Formula, Space group, Theory, Reflectance (450 nm) [%], Reflectance (550 nm) [%], Reflectance (633 nm) [%], Reflectance (650 nm) [%]
Li2HfPd2, I4/mmm, r²SCAN, 34, 53, 58, 59
Y4Sb2AsSe, P2/m, r²SCAN+rVV10, 34, 34, 34, 33